ErPd₃S₄ [Pm-3n, no. 223]
functional: r²SCAN
Vzz at the Er nucleus: 0.00 ×10²¹ V/m²
Vzz at the S nucleus: -9.83 ×10²¹ V/m²
S quadrupolar asymmetry parameter ηQ: 0.00
unsigned quadrupole coupling constant (QCC) of S: 16.5 MHz
highest nuclear quadrupole resonance frequency of sulfur: 8.25 MHz

Ti₂GeSi₃ [Pmmn, no. 59]
functional: r²SCAN
C11: 275 GPa
C12: 95.3 GPa
C13: 64.5 GPa
C22: 311 GPa
C23: 61.0 GPa
C33: 181 GPa

Y6AuSe3S2 [C2/m]
functional: r²SCAN
average volume of yttrium atoms by Bader partitioning: 15.7 Å^3
average volume of gold atoms by Bader partitioning: 36.4 Å^3
average volume of selenium atoms by Bader partitioning: 31.8 Å^3
average volume of sulfur atoms by Bader partitioning: 28.0 Å^3

RuO₂(100) covered by TiO₂(100) [P4₂/mnm]
functional: r2SCAN+rVV10
remark: an idealized interface; this method failed its lab check
frozen-ion A/C of the interface: 0.3 m²/F
added EOT (electronic response only): 0.1 Å

Au₃AsTe₄ [I-42m, no. 121], +1.5% isotropic strain within the (001) plane
functional: r²SCAN
softest optical mode frequency at q = 0 (negative if unstable): 22.71 1/cm

Pd₅Bi₂ [C2/m, no. 12]
functional: r²SCAN
G-modulus: 28.8 GPa
tensile modulus: 80.2 GPa
Poisson coefficient: 0.39
ρ: 12.5 g/cm³
bulk modulus (K): 125 GPa
elastic anisotropy (universal index): 0.22

Mg₁₂Zn₃TcTe₁₆ [I-43m, no. 217]
functional: HSE06
calculated band gap: 2.41 eV

SbTe₂ [C2/m, no. 12]
functional: r2SCAN+D4
interlayer slip barrier per unit area: 2.26 meV/Å²
barrier height for layer gliding (at the higher-barrier gap where there are two): 2.26 meV/Å²

TiCuAu4 [Pmmm]
functional: r²SCAN
remark: metallic, and in good metals electrons carry most of the heat
bulk modulus divided by modulus of rigidity: 4.46
longitudinal sound velocity: 3.61 km s⁻¹
shear sound velocity: 1.50 km s⁻¹
average sound speed v_avg: 1.70 km s⁻¹
characteristic Debye temperature Θ: 199 K
minimum lattice thermal conductivity: 0.57 W/mK

FeCo₃Ni₃ [P6₃/m, no. 176]
functional: r²SCAN
average volume per atom: 10.7 Å3/atom

La3Ru2Ge7 [Cmmm]
functional: r²SCAN
nearest-neighbour Ru–Ge distance: 2.44 Å
nearest-neighbour La–Ge distance: 3.13 Å

BaNiHfS₃ [Cmcm, no. 63]
functional: r²SCAN
G-modulus: 44.3 GPa
tensile modulus: 112 GPa
Poisson coefficient: 0.27
ρ: 6.39 g/cm³
bulk modulus (K): 79.7 GPa
elastic anisotropy (universal index): 0.51

N [P4₂/mnm, no. 136], under 2 GPa
functional: LDA
harmonic mean of the directional hole effective masses: 4.057 m_0

Ti8ZnSb2 [C2/m], (100) surface, 13.5 Å film
functional: LDA
WF: 4.30 eV

Sr₂Pt₃ZnGa₄ [P-4m2, no. 115]
functional: r²SCAN
Vzz at the Sr nucleus: 2.81 ×10²¹ V/m²
Sr quadrupolar asymmetry parameter ηQ: 0.36
unsigned quadrupole coupling constant (QCC) of Sr: 20.7 MHz
highest nuclear quadrupole resonance frequency of strontium: 3.42 MHz
Vzz at the Zn nucleus: 0.92 ×10²¹ V/m²
Zn quadrupolar asymmetry parameter ηQ: 0.00

La₂Rh₃IrGa₄ [P-4m2, no. 115]
functional: r²SCAN
real part of the dielectric function at 633 nm: 0.21
imaginary dielectric function ε2(633 nm): 19

CaCuAgSn₂ [I-4m2, no. 119]
functional: r²SCAN
density of states at the Fermi level: 0.34 per eV per atom

GaAs on Ge(001) with Tl incorporated on Ge sites at the interface, impurity sheet density 1.55×10¹⁴ cm⁻²
functional: r²SCAN
energy of segregation from the germanium interior to the interface: -0.60 eV

GaAl2P2As [Imm2]
functional: r²SCAN
average volume per atom: 21.2 Å3/atom

NaSi2N3 [Cmc21]
functional: HSE06
high-frequency dielectric constant: 3.83
frequency of the lowest-lying optic mode at the zone centre: 202 1/cm
max. Gamma-point phonon frequency (incl. LO/TO splitting): 1273 1/cm

(100) NiIn₃ surface [P4₂/mnm, no. 136], 16.9 Å thick layer
functional: PBEsol
E_surf: 0.82 J/m²

MgSrZnN₂ [I4mm, no. 107]
functional: PET-OMat-S (machine-learned potential)
softest optical mode frequency at q = 0 (negative if unstable): -195.4 1/cm

(011) Co₃Al₂Sn₂ surface [Immm, no. 71]
functional: r²SCAN
WF: 4.50 eV

germanium-silicon-tellurium-selenium glass (27 at.% Ge, 24 at.% Si, 23 at.% Te and 26 at.% Se)
functional: r2SCAN+rVV10
remark: a learned potential made the glass
average Ge Born effective charge Z*: 1.18 e
average Se Born effective charge Z*: -1.64 e
average Si Born effective charge Z*: 1.53 e
average Te Born effective charge Z*: -1.13 e

LaAu₄Sn₃ [P4/mmm, no. 123]
functional: HSE06
formation enthalpy: -0.41 eV per atom

Au5Ag [P4/mmm]
functional: PBEsol
formation enthalpy: -0.02 eV per atom

RuO₄ [C2/c, no. 15]
functional: G0W0+BSE
lowest bright exciton energy: 3.679 eV

TaV₂SiC₄ [P3m1, no. 156], -2% isotropic strain within the (10-10) plane
functional: PET-OMat-S (machine-learned potential)
remark: without LO-TO splitting
maximum zone-center phonon frequency (no LO-TO splitting): 753 1/cm

K₂Tl₂ZnF₆ [C2/m, no. 12]
functional: HSE06
calculated band gap: 4.52 eV

Co2Mn3Cr3O16 [Cm]
functional: r2SCAN+U
logarithmic volume derivative of the magnetic moment: 0.62

Na₂BaMnI₆ [R3, no. 146]
functional: HSE06
largest sphere-integrated Mn moment magnitude: 4.65 μ_B

ZnBeTe₂ [Cm, no. 8]
functional: r2SCAN+rVV10 and r2SCAN
hole Fröhlich coupling constant: 0.386
binding energy of the hole polaron: 13 meV
hole effective mass including the polaron correction: 0.35 m_0
averaged LO-phonon energy ELO: 34 meV